Computed values

crystal, space group, system, method, remark, result, experiment
Be2SnGeP4, No. 82, "missing Ge atom (V_{Ge}), in the growth environment that most promotes this defect", r²SCAN with HSE06 band edges, further charges may be stable, ΔE_f(q = +2) with the Fermi energy at the VBM 1.69 eV; ΔE_f(q = +1) with the Fermi energy at the VBM 1.59 eV; ΔE_f(q = 0) with the Fermi energy at the VBM 1.84 eV; ΔE_f(q = -3) with the Fermi energy at the VBM 7.60 eV, -
In5Bi3, No. 65, -, r²SCAN+rVV10, -, In 5s contribution to N(E_F) in states per eV per In atom 0.13; In 5p contribution to N(E_F) in states per eV per In atom 0.32; Bi 6s contribution to N(E_F) in states per eV per Bi atom 0.038; Bi 6p contribution to N(E_F) in states per eV per Bi atom 0.61, -
LiCu5Br6, P3m1, -, HSE06, -, calculated band gap E_g 2.75 eV, -
YOF, Fddd, -, r2SCAN, -, distance to the convex hull 64 meV/atom; cohesive energy (E_coh) 6.76 eV/atom; mass density 4.77 g/cm3, "YOF (rhombohedral, R-3m): density = 5.23 g/cm³ (powder, X-ray density, X-ray diffraction)"
SrGa2Si2O8, No. 14, "missing O atom (V_{O}), 4e Wyckoff site, (x, y, z) = (0.01, 0.07, 0.31)", r²SCAN with HSE06 band edges, further charges may be stable, (2+/0) charge transition level above the VBM 2.69 eV; (2+/0) charge transition level below the CBM 3.28 eV, -
Rb3TeS2, P-62m, -, r²SCAN+rVV10, -, distance to the convex hull 42 meV/atom; cohesive energy (E_coh) 2.90 eV/atom; mass density 3.23 g/cm3; ΔH_f (incl. SOC) -1.043 eV/atom, -
SnS2, -, "2D form, under an in-plane biaxial strain of -2.4%", HSE06@PBE, -, calculated band gap E_g 2.37 eV, -
melt-quenched amorphous Al0.56Mg0.29Sr0.15O0.64N0.43, -, -, r²SCAN with HSE06's shift, a learned potential made the glass, calculated Tauc-plot optical bandgap 3.60 eV; refractive index at a wavelength of 633 nm 1.874, -
Y4Mg3Mn2, No. 10, -, r2SCAN, -, formation energy from the elements -0.04 eV/atom, -
KNiIO6, No. 149, -, r²SCAN with spin–orbit coupling, "The holes are so heavy that they may hop rather than move in bands, which the calculation assumes", "S_a (undoped, 900 K) -297 uV/K; intrinsic Seebeck coefficient along the c axis at 900 K -125 uV/K", -
BaNiCuSi, No. 186, -, r2SCAN, -, density of states at the Fermi level 0.48 per eV per atom, -
AgGaS2(110) [I-42d] with a MgPd(110) [Pm-3m] overlayer, -, -, r²SCAN+rVV10, -, minimum distance across the interface d_min 2.43 Å; interfacial dipole shift -0.86 eV, -